r2SCAN+rVV10 gives HfAs$_2$S$_2$ [R$\bar{3}$m] a total spin moment per formula unit of 0.00 μB.
r2SCAN gives KBaBiO$_4$ [I4mm] a total spin moment per formula unit of 0.00 μB.
r2SCAN+U gives Sr2Cu2TeO6Br2 [P21/c] a total spin moment per formula unit of 0.00 μB.
PBEsol gives Co$_2$PdPt [P2$_1$/m] (remark: another spin order may be lower) a total spin moment per formula unit of 4.31 μB.
BEEF-vdW gives rutile-type chromium dioxide a total spin moment per formula unit of 2.00 μB.
r2SCAN+U gives VCrRbO3F3 [P2_1/m, no. 11] (remark: the magnetic order is undecided) a total spin moment per formula unit of 3.00 μB.
r2SCAN predicts that BaInSnP$_2$ [P$\bar{3}$m1] has a total spin moment per formula unit of 0.00 μB.
PBEsol gives TaTi$_3$O$_8$ [R$\bar{3}$] (remark: another spin order may be lower) a total spin moment per formula unit of 0.65 μB.
PBE gives Sc2Ir5GeB2 [P4/mbm] a total spin moment per formula unit of 0.00 μB.
r2SCAN predicts that La$_2$Ni$_8$Sb [Amm2] has a total spin moment per formula unit of 0.00 μB.
r2SCAN+rVV10 gives WMo$_3$Se$_8$ [P$\bar{6}$m2] a total spin moment per formula unit of 0.00 μB.
optB88-vdW gives Sc$_2$Mn$_2$PbSi [Imma] (remark: another spin order may be lower) a total spin moment per formula unit of 5.31 μB.
HSE06 predicts that potassium hexafluoroyttrate (K$_3$YF$_6$) [Fm$\bar{3}$m] has a total spin moment per formula unit of 0.00 μB.
r2SCAN+U gives PrCoO3 [R-3c] (remark: 4f moments left out) a total spin moment per formula unit of 0.00 μB.
r2SCAN gives Ni$_3$Rh$_2$Pt$_4$Ag$_2$ [R$\bar{3}$m] (remark: the magnetic order is undecided) a total spin moment per formula unit of 1.15 μB.
r2SCAN gives YScF$_6$ [R$\bar{3}$m] a total spin moment per formula unit of 0.00 μB.
r2SCAN gives BiTi$_4$S$_8$ [F$\bar{4}$3m] a total spin moment per formula unit of 3.00 μB.
HSE06 predicts that YGdCuO$_4$ [Cmcm] (remark: another spin order may be lower) has a total spin moment per formula unit of 7.0 μB.
r2SCAN+rVV10 gives cesium tin triiodide (CsSnI$_3$) [P4/mbm] a total spin moment per formula unit of 0.00 μB.
r2SCAN+rVV10 gives metaarsenic acid (HAsO$_3$) [Cc] a total spin moment per formula unit of 0.00 μB.
r2SCANh predicts that BiTa$_3$O$_{10}$ [Pmm2] has a total spin moment per formula unit of 0.00 μB.
r2SCAN+rVV10 predicts that NaGdTe$_4$ [P4/nbm] has a total spin moment per formula unit of 0.00 μB.
r2SCAN predicts that UAs [Pm-3m] has a total spin moment per formula unit of 3.0 μB.
r2SCANh gives MgScHfTiO$_6$ [R3] a total spin moment per formula unit of 0.00 μB.
optB88-vdW predicts that Co$_3$Sn$_2$S$_2$ [R$\bar{3}$m] has a total spin moment per formula unit of 1.00 μB.
r2SCAN predicts that Ag2CdGeTe4 [Pc] has a total spin moment per formula unit of 0.00 μB.
r2SCAN+U+rVV10 gives iron oxyfluoride (FeOF) [P2$_1$/m] a total spin moment per formula unit of 0.00 μB.
r2SCAN predicts that Ni$_5$Ir$_2$GaSi$_2$ [P4/mbm] has a total spin moment per formula unit of 0.79 μB.
r2SCAN gives TiMoSi$_2$ [Pbam] a total spin moment per formula unit of 0.00 μB.
PBE gives tulameenite (FePt$_2$Cu) (remark: not the ground state) a total spin moment per formula unit of 4.03 μB.
r2SCAN predicts that Au2O3 [Fdd2] has a total spin moment per formula unit of 0.00 μB.
r2SCAN predicts that CeY$_2$H$_6$ [Immm] has a total spin moment per formula unit of 0.00 μB.